Simulation summary

* BaY(BO3)2 (space group C2/c, monoclinic): r²SCAN NN B–O separation 1.36 angstrom, NN Y–O separation 2.27 angstrom, NN Ba–O separation 2.68 angstrom